First-principles data

Within HSE06 fit to orders, Mo₂LiO₄ (No. 74) (transition: Néel) is found to have a Curie-Weiss temperature by the fit to orders in HSE06 of -1186 K.